Simulation summary

Cu2FeSiSe4 in I-42m by DFT-r2SCAN -> phonon contribution to the Helmholtz free energy (T = 50 K) 32 meV per atom, phonon contribution to the Helmholtz free energy (T = 100 K) 27 meV per atom, phonon contribution to the Helmholtz free energy (T = 200 K) 7 meV per atom, phonon contribution to the Helmholtz free energy (T = 298 K) -23 meV per atom, phonon contribution to the Helmholtz free energy (T = 600 K) -160 meV per atom, phonon contribution to the Helmholtz free energy (T = 1000 K) -400 meV per atom
Ca2ScHfAs4 in P2/m by DFT-r2SCAN -> average imaginary part of the interband relative permittivity (800–2500 nm) 13
strontium pyroniobate in Cmcm, hole-type charge carriers by r2SCAN with spin–orbit coupling -> thermopower S with 1e+18 carriers/cm³ at 900 K 814 μV/K, thermopower S with 1e+19 carriers/cm³ at 900 K 615 μV/K, thermopower S with 1e+20 carriers/cm³ at 900 K 417 μV/K, thermopower S with 1e+21 carriers/cm³ at 900 K 220 μV/K
ErSiO in R-3m by DFT-HSE06 (remark: 4f levels left out) -> calculated energy gap 1.21 eV
Sr2Cu(HSeO3)2(SeO3)2 in P-1 by DFT-r2SCAN -> volume 14.3 Å^3/atom
Y3Ru2Au in P4/mmm by SG4 (remark: without LO-TO splitting) -> highest Γ-point phonon frequency 216 cm^-1
Sc2AsS in R-3m by rMS-RPBEl -> DOS within ~0.4 eV of EF 0.369 states/eV per atom
tetragonal Cu2CdSnTe4(001)/cubic magnesium selenide (100) junction by r2SCAN+rVV10 -> interfacial work of separation 0.362 J/m², minimum interfacial distance 2.46 Å, potential step due to the interface dipole 0.442 eV
Ga2Se2S in I41md by r2SCAN+rVV10 -> rms displacement of Ga along c at 298 K 0.120 Å, √⟨u_⊥c²⟩ of Ga at 298 K 0.121 Å, rms displacement of Se along c at 298 K 0.117 Å, √⟨u_⊥c²⟩ of Se at 298 K 0.120 Å, rms displacement of S along c at 298 K 0.128 Å, √⟨u_⊥c²⟩ of S at 298 K 0.195 Å
AgRhF4 in P21/c, hole-type charge carriers by HSE06 with spin–orbit coupling -> thermopower S with 1e+18 carriers/cm³ at 300 K 629 μV/K, thermopower S with 1e+19 carriers/cm³ at 300 K 432 μV/K, thermopower S with 1e+20 carriers/cm³ at 300 K 240 μV/K, thermopower S with 1e+21 carriers/cm³ at 300 K 87 μV/K
Zr4RuCu in Cmmm, (100) plane strained biaxially by -1% by HISS -> DOS within ~0.2 eV of EF 0.484 states/eV per atom, E_strain 2.701 meV per atom, mean in-plane stress σ∥ (positive = tensile) -2.219 GPa
Pd3P2Se6S2 in P-3m1, conduction electrons by HSE06 with spin–orbit coupling -> thermopower S with 1e+18 carriers/cm³ at 600 K -551 μV/K, thermopower S with 1e+19 carriers/cm³ at 600 K -354 μV/K, thermopower S with 1e+20 carriers/cm³ at 600 K -171 μV/K, thermopower S with 1e+21 carriers/cm³ at 600 K -76 μV/K